We ran hybrid DFT (HSE06) on VMnTe3 (P2_1/m) and found that its calculated electronic band gap is 0.00 eV. We ran DFT (r2SCAN) on Zn6Ni7Ge2 (Fd-3m) and found that its calculated electronic band gap is 0.00 eV. We ran DFT-PBEsol on ZnBeTe2 (P-4m2) (+1.5% biaxial strain in the (001) plane) and found that its calculated electronic band gap is 1.77 eV. When K2Se3 (Cmc2_1) is calculated with hybrid DFT (HSE06), the calculated electronic band gap is 1.51 eV. When La4GeP (P4/mmm) is calculated with hybrid DFT (HSE06), the calculated electronic band gap is 0.00 eV. We ran hybrid DFT (HSE06) on NaClF (I4/mmm) (+0.8% biaxial strain in the (110) plane) and found that its calculated electronic band gap is 3.62 eV. Experimentally, unstrained NbS2 (2H, P63/mmc) has a band gap of 0 eV (a metal, no gap). We ran HSE06+D3(BJ) on 1T-NbS2 (P-3m1) (-1.5% uniaxial strain along [0001], other dimensions held) and found that its calculated electronic band gap is 0.00 eV. When HfGeO4 (I-4m2) is calculated with DSH, the calculated electronic band gap is 6.06 eV. We ran DFT (r2SCAN) on CoSr5P4 (Pnma) and found that its calculated electronic band gap is 0.16 eV. We ran HSEsol on NiPt3Fe4(110) (P4/mmm) (9.4 Å film) and found that its calculated electronic band gap is 0.00 eV. We ran hybrid DFT (HSE06) on the (11-20) surface of NaZr2AsTe2 (R-3m) (4.0 Å film) and found that its calculated electronic band gap is 0.34 eV. When HfSe2O6 (R3) is calculated with hybrid DFT (HSE06), the calculated electronic band gap is 5.23 eV. In the lab, unstrained CrB (orthorhombic, Bf type, Cmcm) shows a band gap of 0 eV (metallic, no gap). When orthorhombic CrB (+3% shear strain between [001] and [100]) is calculated with hybrid DFT (HSE06), the calculated electronic band gap is 0.00 eV. We ran DFT (r2SCAN) on Zn2Pt3Pd2 (C2/m) and found that its calculated electronic band gap is 0.00 eV. We ran GW (G0W0@r²SCAN) on ordered ZnSe0.25S0.75 (R3m) and found that its calculated electronic band gap is 3.10 eV. We ran hybrid DFT (HSE06) on SbAsP2 (R3m) and found that its calculated electronic band gap is 0.00 eV. We ran DFT (r2SCAN) on Zn10Ag2Sc (Fmmm) and found that its calculated electronic band gap is 0.00 eV. We ran vdW-DF3-opt2 on Li5PSe (P4/mmm) (on the lattice of Li5PS) and found that its calculated electronic band gap is 1.45 eV. We ran DFT (r2SCAN) on CuAu2O4 (Fddd) and found that its calculated electronic band gap is 0.71 eV. When MgCr4 (I4/m) is calculated with DFT (LDA), the calculated electronic band gap is 0.00 eV. When Ba7Ir6O19 (C2/m) is calculated with hybrid DFT (HSE06), the calculated electronic band gap is 1.09 eV. When SnPtTe (P2_13) is calculated with DFT (r2SCAN), the calculated electronic band gap is 0.17 eV. When Ac2PmTl3S6 (C2/m) is calculated with hybrid DFT (HSE06) (remark: 4f levels left out), the calculated electronic band gap is 2.63 eV. When K3InI6O18 (P-1) is calculated with hybrid DFT (HSE06), the calculated electronic band gap is 4.68 eV. When HfMgN2 (I4_1/amd) is calculated with r²SCANh, the calculated electronic band gap is 1.81 eV. We ran hybrid DFT (HSE06) on CeSb3S6 (P2_1/m) and found that its calculated electronic band gap is 1.58 eV. We ran DFT (r2SCAN) on ScMgNO (Pbcm) and found that its calculated electronic band gap is 1.91 eV. We ran hybrid DFT (HSE06) on Ti4O5 (I4/m) (-2% biaxial strain in the (001) plane) and found that its calculated electronic band gap is 0.00 eV. When InAuTi (F-43m) (on the lattice of HfAuIn) is calculated with hybrid DFT (HSE06), the calculated electronic band gap is 0.67 eV. When V2Sn3Se10 (P-3m1) (at 2 GPa) is calculated with r²SCAN+D3(BJ), the calculated electronic band gap is 0.00 eV. We ran hybrid DFT (HSE06) on LaIrCl (P-3m1) and found that its calculated electronic band gap is 0.00 eV. When CoSc3 (P6_3/mmc) is calculated with DFT-PBEsol, the calculated electronic band gap is 0.00 eV.